{"compound": "MgTiF6", "space_group": "R-3", "method": "GGA-PBEsol", "cell volume V (hexagonal axes) [Å³]": 342.3, "number of atoms in the cell": 24}
{"compound": "ZrTiNb2N4", "space_group": "P3m1", "method": "PET-OMat-S (machine-learned potential)", "cell volume V (8 atoms) [Å³]": 87.10}
{"compound": "SiC", "space_group": "P63/mmc", "method": "DFT-LDA", "cell volume V [Å³]": 32.43, "number of atoms in the cell": 4}
{"compound": "chalcopyrite AgGaTe2", "method": "HSEsol", "cell volume V [Å³]": 474.7, "number of formula units Z": 4}
{"compound": "NiPdF4", "space_group": "P21/c", "method": "r²SCAN", "cell volume V [Å³]": 135.4, "number of formula units Z": 2}
{"compound": "PdGe11O24", "space_group": "C2/c", "method": "r2SCANh", "cell volume V (144 atoms) [Å³]": 1315}
{"compound": "LiGeSi", "space_group": "R3m", "method": "PBE+D3", "cell volume V (hexagonal axes) [Å³]": 166.4, "number of formula units Z": 3}
{"compound": "rock-salt GaAs", "space_group": "Fm-3m", "method": "r²SCAN", "cell volume V [Å³]": 151.7, "number of atoms in the cell": 8}
{"compound": "Hf2N2ICl", "space_group": "P21/m", "method": "r2SCAN+D4", "cell volume V [Å³]": 235.6, "number of formula units Z": 2}
{"compound": "SrLa", "space_group": "P-6m2", "method": "GGA-PBEsol", "cell volume V (Z = 1) [Å³]": 82.69}
{"compound": "Ca2Mg4Cd5", "space_group": "Ibam", "method": "r²SCAN", "cell volume V (Z = 4) [Å³]": 1061, "volume per atom [Å³]": 24.12}
{"compound": "BaSiSe3", "space_group": "C2/m", "method": "GGA-PBEsol", "cell volume V (20 atoms) [Å³]": 553.9, "volume per atom [Å³]": 27.70}
{"compound": "rock salt VN", "method": "DFT-LDA", "cell volume V (8 atoms) [Å³]": 66.19}
{"compound": "La2CuAs2", "space_group": "P63/mmc", "method": "r²SCAN", "cell volume V [Å³]": 245.3, "number of atoms in the cell": 10}
{"compound": "Cs2KAt3", "space_group": "P-3m1", "method": "r2SCAN+rVV10", "cell volume V (Z = 1) [Å³]": 330.7}
{"compound": "Ba2BiTaO6", "space_group": "Pmm2", "method": "GGA-PBEsol", "cell volume V [Å³]": 175.0, "number of formula units Z": 1, "volume per atom [Å³]": 17.50}
{"compound": "Ca2PdPt", "space_group": "Fm-3m", "method": "r²SCAN", "cell volume V [Å³]": 336.2, "number of formula units Z": 4}
{"compound": "Pb7Sn3", "space_group": "C2/m", "method": "SevenNet-0 (machine-learned potential)", "cell volume V [Å³]": 616.8, "number of atoms in the cell": 20}
{"compound": "GeHfO3", "space_group": "Pm-3m", "method": "GGA-PBEsol", "cell volume V [Å³]": 67.53, "number of atoms in the cell": 5}
{"compound": "Er2Mn3Al", "space_group": "R-3m", "method": "r²SCAN", "cell volume V (hexagonal axes) [Å³]": 352.1, "number of atoms in the cell": 18, "volume per atom [Å³]": 19.56}
{"compound": "Ti2Co2Cu", "space_group": "Immm", "method": "EAM (force field)", "cell volume V (Z = 2) [Å³]": 144.4}
{"compound": "K3Tl3CaI8", "space_group": "R-3m", "method": "r2SCAN+rVV10", "cell volume V (hexagonal axes) [Å³]": 2012, "number of atoms in the cell": 45}
{"compound": "Ga", "space_group": "Fm-3m", "method": "r²SCAN", "cell volume V [Å³]": 71.96, "number of atoms in the cell": 4}
{"compound": "La2FeAlO6", "space_group": "R-3", "method": "GGA-PBE", "cell volume V (hexagonal axes) [Å³]": 343.3, "number of formula units Z": 3}
{"compound": "Mg2Cd3S3Se2", "space_group": "R3m", "method": "r2SCAN+D4", "cell volume V (hexagonal axes) [Å³]": 761.3, "number of formula units Z": 3}
{"compound": "ordered Mg0.5Zn0.5S0.875Se0.125", "space_group": "P3m1", "method": "GGA-PBEsol", "cell volume V (16 atoms) [Å³]": 339.8, "volume per atom [Å³]": 21.24}
{"compound": "TeSe5", "space_group": "C2", "method": "rVV10", "cell volume V [Å³]": 338.4, "number of formula units Z": 2}
{"compound": "Mo4CrMn3", "space_group": "P4/mmm", "method": "MACE-MPA-0 (machine-learned potential)", "cell volume V [Å³]": 107.1, "number of atoms in the cell": 8}
{"compound": "Ta3CoAu2Zn6", "space_group": "Cmmm", "method": "r²SCAN", "remark": "not the ground state", "cell volume V (Z = 2) [Å³]": 363.8, "volume per atom [Å³]": 15.16}
{"compound": "PdAl2", "space_group": "P-62m", "method": "GGA-PBEsol", "cell volume V (Z = 3) [Å³]": 134.6}
{"compound": "CaFe2Al3", "space_group": "P6/mmm", "method": "r²SCAN", "cell volume V (Z = 1) [Å³]": 102.6, "volume per atom [Å³]": 17.10}
{"compound": "NaTlSe2S", "space_group": "Cm", "method": "SG4", "cell volume V [Å³]": 263.6, "number of formula units Z": 2}